Calculated properties

MnNiPdAl (space group F-43m) / r2SCAN / unscreened intraband plasma energy: 6.98 eV / lowest bulk plasmon energy: 15.38 eV / localized surface plasmon resonance quality factor −ε_1/ε_2 at 633 nm: 0.17 / α_s (opaque sample): 37 % / visible light transmittance of a 10 nm film: 37 % / absorptive part ε_2 of the interband dielectric function averaged from 800 to 2500 nm: 8.3
NdNiAl₂ (space group Cmcm), +2% uniaxial strain along [001], other dimensions held / PBEsol / average nearest-neighbor distance: 2.535 Å / minimum first-shell distance around Al: 2.454 Å / longest Al–neighbour distance in the first coordination sphere: 2.770 Å
Nb₂O₅(100)/BeSiN₂(100) junction / r²SCAN+rVV10 / separation work: 2.60 J/m² / minimum interfacial distance: 1.66 Å / interface dipole (ID): 0.18 eV
ScNi₅Al₄ (space group P4/mmm), Ni-site Ag (14-fold site), 1 in 20 / rev-vdW-DF2 (remark: doubtful: it includes the strain energy of another functional's geometry) / substitutional energy: 1.56 eV
Mn₄PtNi (space group Cmmm) / PBEsol (remark: doubtful) / near-Fermi-level density of states (DOS, window half-width ≈ 0.2 eV): 1.155 states/eV per atom / spin polarization near E_F: -2.07 % / Hill shear modulus: 119.1 GPa / VRH Young's modulus: 287.9 GPa / maximum site-projected spin moment: 2.175 μ_B / ν_VRH: 0.209
Ti₃P₂S₈ (space group P3̄m1) / r²SCAN+rVV10 / principal EFG component V_zz at the Ti site: -2.49 ×10²¹ V/m² / electric field gradient asymmetry η at the titanium nucleus: 0.85 / modulus of the titanium nuclear quadrupole coupling e²Qq/h: 14.9 MHz / highest zero-field quadrupole resonance frequency of the Ti nuclei: 2.94 MHz / principal EFG component V_zz at the P site: -6.92 ×10²¹ V/m² / electric field gradient asymmetry η at the phosphorus nucleus: 0.00
PtBi2 (space group Pbca) / r²SCAN+rVV10 / DOS at the Fermi level (SOC included): 0.21 per eV per atom
Bi2TeS2 (space group R3m) / r²SCAN with spin–orbit coupling (remark: The undoped crystal's own electrons and holes change the coefficient by 10 μV/K or more up to 10¹⁸ per cm³ at 300 K, up to 10¹⁹ at 600 K and up to 10²⁰ at 900 K, and the second set's often at heavier doping and lower temperature too. Those values, of which some even have their sign reversed, hang on the gap, and on giving electrons and holes the same relaxation time. r2SCAN usually makes a gap too narrow. HSE06 gives these bands a gap of 0.31 eV) / thermoelectric power of the undoped crystal at 300 K with density-of-states scattering: -316 μV K⁻¹ / thermoelectric power of the undoped crystal at 600 K with density-of-states scattering: -196 μV K⁻¹ / thermoelectric power of the undoped crystal at 900 K with density-of-states scattering: -144 μV K⁻¹